Computed values

At the DFT-LDA level, CsHBrI in Pm shows a conventional cell volume (Z = 1) of 148.7 Å³.
At the r2SCAN meta-GGA level, Pd$_{5}$Zn in C2/m shows a conventional cell volume (Z = 2) of 175.7 Å³ and a volume per atom of 14.64 Å³.
According to GGA-PBEsol, CoPt3Ni2Si3 in P3m1 has a conventional cell volume of 125.0 Å³ and a number of atoms in the cell of 9.
At the r2SCAN meta-GGA level, TlNp(SO$_{4}$)$_{2}$ in C2/m shows a conventional cell volume of 385.2 Å³ and a number of formula units Z of 2.
At the r2SCAN+rVV10 level, K2NdPmS4 in P2/m shows a conventional cell volume (Z = 1) of 217.8 Å³.
According to r2SCAN meta-GGA, Ba2MgZn in P4/mmm has a conventional cell volume of 150.5 Å³ and a number of formula units Z of 1.
At the GGA-PBEsol level, Sc2NS in P63/mmc shows a conventional cell volume (8 atoms) of 111.6 Å³.
At the r2SCAN meta-GGA level, TmCo2Ge2 in I4/mmm shows a conventional cell volume of 153.0 Å³ and a number of atoms in the cell of 10.
According to r2SCAN meta-GGA, Ta$_{2}$PtSn$_{3}$ in P2/m has a conventional cell volume of 1777 Å³ and a number of formula units Z of 13.
At the r2SCAN meta-GGA level, Ga5N4P in Imm2 shows a conventional cell volume of 256.8 Å³, a number of atoms in the cell of 20 and a volume per atom of 12.84 Å³.
According to r2SCAN meta-GGA, Y$_{2}$ScAlN$_{4}$ in R3m has a conventional cell volume (hexagonal axes) of 293.2 Å³, a number of formula units Z of 3 and a volume per atom of 12.22 Å³.
According to r2SCAN meta-GGA, Li$_{2}$ZrHgCd$_{2}$ in P4/mmm has a conventional cell volume of 113.3 Å³ and a number of atoms in the cell of 6.
According to GGA-PBE, PrCrB$_{4}$ in Pbam has a conventional cell volume (24 atoms) of 254.2 Å³.
At the r2SCAN meta-GGA level, Sc$_{2}$InC in R3m shows a conventional cell volume (hexagonal axes, 12 atoms) of 222.0 Å³.
At the r2SCAN meta-GGA level, ScPt2Sn in Fm-3m shows a conventional cell volume (Z = 4) of 283.5 Å³.
According to r2SCAN meta-GGA, Ba$_{2}$AuBi in Cmcm has a conventional cell volume (16 atoms) of 670.6 Å³.